Calculated properties

DFT (r2SCAN) predicts that ordered YSe0.8S0.2 (space group I4/mmm, no. 139) has an E_hull of 19 meV atom⁻¹, a cohesive energy per atom of 5.42 eV atom⁻¹, a total density of states (TDOS) at EF of 0.48 per eV per atom, a band-structure Sommerfeld coefficient γ_band of 2.24 mJ/(mol K²) and a density of 5.63 g cm⁻³.

DFT (r2SCAN) gives Pt3Rh7 (space group C2/m, no. 12) an E_hull of 3 meV atom⁻¹, a cohesive energy per atom of 5.53 eV atom⁻¹, a total density of states (TDOS) at EF of 1.50 per eV per atom, a band-structure Sommerfeld coefficient γ_band of 35.4 mJ/(mol K²), a density of 15.29 g cm⁻³ and an energy of formation including the spin-orbit interaction of -0.028 eV atom⁻¹.